Calculated properties

Co4 Cu5 Ni1 (#8), under biaxial strain of +1.2% in the (100) plane by PBEsol → density of states within about 0.2 eV of the Fermi level 1.022 states/eV per atom, spin polarisation near the Fermi level -62.46 %, largest spin moment on one atom 1.597 μB, energy relative to the unstrained cell 2.874 meV/atom, mean in-plane stress, positive in tension 3.620 GPa